First-principles data

BiMgVO5 (P21/c), N on O's site, site 4e at 0.3 0.57 0.83 / r2SCAN with HSE06 band edges / zero phonon line (electron capture at charge 0) 2.68 eV / relaxation energy (electron capture at charge 0) 1.00 eV / mean phonon energy (electron capture at charge 0) 70 meV / lower bound on the Huang Rhys factor (electron capture at charge 0) 14.2 / classical barrier to nonradiative capture (electron capture at charge 0) 0.71 eV / emission peak if radiative (electron capture at charge 0) 1.68 eV
SiC (P6_3mc) / DFT-r2SCAN / largest shear thickness coupling k2 0.0 % / largest clamped film e31f 0.02 C/m² / largest harvesting figure 0 GPa
Cs4TeHI (I4mm), point defect v_Cs^0 (next to 2 H), 35-atom host supercell, chemical potentials taken from the elemental phases / DFT-HSE06 (remark: doubtful: it includes the strain energy of another functional's geometry) / formation energy 2.52 eV
Sr2RhTaO6 (I4/m), point defect F_O, site multiplicity 8, Wyckoff letter h, frac. coords 0.22 0.29 0 / DFT-HSE06 (remark: further charges may be stable) / transition level above valence band (+1/0) 2.16 eV / transition level below conduction band (+1/0) 0.86 eV
NpBr3F (Ima2) / r2SCAN+rVV10 shifted to the HSE06 gap / refractive index at 589 nm (along a) 2.25 / refractive index at 589 nm (along b) 2.09 / refractive index at 589 nm (along c) 2.13
InBi (P-6m2), -1% [0001] uniaxial strain / r2SCAN+D3(BJ) / computed band gap 0.00 eV
CaF2(110)/AlGaN2(100) [wurtzite (11-20)] interface / r2SCAN+rVV10 / work of separation 1.52 J/m² / shortest distance across 1.76 Å / interface dipole -2.22 eV
AgCuZnGeTe4 (I-4), (001) surface, ending in half a plane of Te over AgCu / r2SCAN+rVV10 / work function 5.08 eV
ZrTe3(001)/ScAlO3(100) interface / r2SCAN+rVV10 / shortest distance across 2.98 Å / interface dipole -0.42 eV
SrGe4O9 (P321) / DFT-r2SCAN / electron Frohlich coupling 2.65 / electron polaron binding 130 meV / electron polaron mass 0.65 m_e / mean longitudinal polar phonon 47 meV
Mn2CrSbS6 (P1) / r2SCAN+rVV10 (remark: the magnetic order is undecided) / largest atomic moment 4.30 μB / magnetisation 0.53 T / size of the spin polarisation at Fermi level 100 % / lead of parallel spins over the best other order -4 meV per magnetic atom
ordered BaAu2Sn0.5Ge1.5 (P-4m2) / DFT-r2SCAN / resistivity times mean free path along worst axis 30.9 ×10⁻¹⁶ Ω m²
Ba2CaUO6 (C2/m), point defect K_Ba, in the growth limit that most favours this defect / r2SCAN with HSE06 band edges (remark: further charges may be stable) / formation energy with Fermi level in mid gap 0.02 eV
TiSi2-type RuAl2 / DFT-r2SCAN / electron effective mass 1.30 electron masses
C9H11NO4S (P2_1) / r2SCAN+rVV10 / electrons per atom (filled shells, C 2p) 2.8 / band centre from the valence band top (filled shells, C 2p) -4.32 eV / electrons per atom (filled shells, H 1s) 0.7 / band centre from the valence band top (filled shells, H 1s) -5.22 eV / electrons per atom (filled shells, O 2p) 4.6 / band centre from the valence band top (filled shells, O 2p) -3.15 eV
GaP(100)/TiO2(112) (I4_1/amd) interface / r2SCAN+rVV10 / work of separation 1.43 J/m² / shortest distance across 1.94 Å / interface dipole 0.52 eV
V2Pt3Zn (P4/mmm) / MACE-MPA-0 (machine-learned potential) / bulk modulus 209 GPa
Mg2OS (Pmmn), at 300 K / DFT-r2SCAN / lattice thermal conductivity within one 100 nm grain (a) 6.5 W/(m K) / lattice thermal conductivity within one 100 nm grain (b) 9.4 W/(m K) / lattice thermal conductivity within one 100 nm grain (c) 4.2 W/(m K)
Zn2Mn(AsO4)2 (P-1) / r2SCAN+U / electron density of states mass 0.36 m_e / effective density of conduction states at 300 K 5.4e+18 per cm³ / distance to the next conduction band of its spin 2.04 eV / hole mass 15 m_e / hole density of states mass 15 m_e / effective density of valence states at 300 K 1.5e+21 per cm³
wolframite-type ScTaO4 / evGW0@r2SCAN / computed widest gap near the Fermi level 6.274 eV / computed gap between filled and empty levels 6.274 eV
SrPdF4 (I4/mcm) / GW (G₀W₀@r2SCAN) / computed band gap 5.20 eV
Ba2PdH2S10O34 (P-1) / DFT-r2SCAN / elastic constant (C44) 10.8 GPa / elastic constant (C55) 12.2 GPa / elastic constant (C66) 20.4 GPa / elastic constant (C14) 6.5 GPa / elastic constant (C15) -9.6 GPa / elastic constant (C16) -1.8 GPa
La2OSe2 (Pnma) / r2SCAN+rVV10 shifted to the HSE06 gap / computed onset above band gap 0.48 eV / onset of direct absorption at 10 per μm 3.42 eV / direct absorption at 589 nm 0.00 per μm / efficiency of an ideal solar cell 0.5 μm thick by direct absorption 4.5 %
ZrRhIrSn (I-4m2) / DFT-r2SCAN / states at the Fermi level 0.19 per eV per atom